Computed values

- CeB4 (cerium tetraboride) in P4/mbm: r2SCAN-L volume of the conventional unit cell 210.8 Å³, number of formula units Z 4
- Ag2CuSbS4 in I-4: r2SCAN conventional cell volume 359.0 Å³, number of atoms in the cell 16, volume per atom 22.44 Å³
- Sc6SnTe4S in C2/m: r2SCAN+rVV10 volume of the unit cell 573.0 Å³, number of formula units Z 2
- L12 VPt3: PBE conventional cell volume 60.20 Å³, number of atoms in the cell 4
- Al7Sb3Te7 in R3: r2SCAN+rVV10 volume of the unit cell (hexagonal axes, Z = 6) 3340 Å³
- ZrTa2Ti3Sn3 in Amm2: PBEsol unit cell volume 342.8 Å³, number of formula units Z 2
- Ca2BiO4 in Pbam: r2SCAN cell volume 200.2 Å³, number of atoms in the cell 14, volume per atom 14.30 Å³
- TaRuAlCo in Pmmm: LDA conventional cell volume 53.44 Å³, number of formula units Z 1
- gray tin (tin): SevenNet-0 (machine-learned potential) unit cell volume 293.1 Å³, number of atoms in the cell 8, volume per atom 36.64 Å³
- Mg3ZnSeS2Te in Pmm2: SevenNet-0 (machine-learned potential) unit cell volume 205.7 Å³, number of formula units Z 1
- RhP (rhodium monophosphide) in Cmcm: mBEEF unit cell volume (Z = 4) 121.0 Å³, volume per atom 15.12 Å³
- WO(P2O7) in P2_1/c: r2SCAN volume of the conventional unit cell (Z = 4) 647.2 Å³
- LiYSn in Pnma: PBE unit cell volume 279.4 Å³, number of formula units Z 4
- Sn3Si3C4Ge2 in Cm: PET-OMat-S (machine-learned potential) unit cell volume 403.3 Å³, number of formula units Z 2, volume per atom 16.80 Å³
- YPt2Cu in I4/mmm: r2SCAN+SOC unit cell volume 135.0 Å³, number of formula units Z 2, volume per atom 16.87 Å³
- TiNbCu4 in Amm2: PET-OMat-S (machine-learned potential) unit cell volume (Z = 2) 165.4 Å³
- MgTiF6 (magnesium hexafluorotitanate) in C2/m: PBEsol volume of the conventional unit cell (Z = 2) 228.4 Å³
- ZrAlNb2C3 in Cm: SOGGA11 conventional cell volume 181.3 Å³, number of atoms in the cell 14
- KNiO2 in C2/m: r2SCAN+U volume of the unit cell 274.9 Å³, number of atoms in the cell 16
- RbC2O2 in C2/m: PBEsol unit cell volume (20 atoms) 333.3 Å³, volume per atom 16.67 Å³
- Ga4Al3NAs6 in R3m: PET-MAD-S 1.6 (machine-learned potential) unit cell volume (hexagonal axes, 42 atoms) 880.4 Å³, volume per atom 20.96 Å³
- Ru3AgNi2 in P3m1: BEEF-vdW unit-cell volume 83.00 Å³, number of atoms in the cell 6
- Y3Zn in P4/mmm: PBEsol conventional cell volume 106.0 Å³, number of formula units Z 1
- MgPbSe2 in C2/m: PET-OMat-S (machine-learned potential) volume of the unit cell (16 atoms) 407.7 Å³, volume per atom 25.48 Å³
- rock salt lead telluride in Fm-3m: revPBE+D3 unit cell volume 267.1 Å³, number of atoms in the cell 8, volume per atom 33.39 Å³
- PdNiCuSi in I-4m2: LDA volume of the unit cell (8 atoms) 93.23 Å³
- Al2Cu in P-3m1: EAM (force field) cell volume 41.34 Å³, number of atoms in the cell 3
- SrZr3N4 in Pm-3m: r2SCAN+rVV10 unit cell volume 104.6 Å³, number of formula units Z 1, volume per atom 13.08 Å³
- Ra2TaMoO6 in Fm-3m: r2SCAN+U unit-cell volume 576.8 Å³, number of formula units Z 4
- Sr3CdPb2 in P-3m1: PBE conventional cell volume (Z = 1) 207.5 Å³
- TaTi6Nb5Al12 in I4mm: r2SCAN unit cell volume 786.4 Å³, number of atoms in the cell 48, volume per atom 16.38 Å³
- C20H12Cd3N14S6 in P-1: r2SCAN+rVV10 unit-cell volume 737.5 Å³, number of atoms in the cell 55